r2SCAN+U shifted to the HSE06 gap gives monoclinic V₂O₃ a static index of refraction (electronic only) of 2.45, an ε_∞ of 5.98, a refractive index at a wavelength of 589 nm of 2.82, a Δn (long-wavelength limit) of 0.303, a Δn at 589 nm of 0.792 and an energy at which direct absorption first reaches 1 per micrometre of 2.21 eV.